Mg2ZnHgTe4 (Pmm2); DFT (r2SCAN); E − E(Pm ordering) 2.983 meV per atom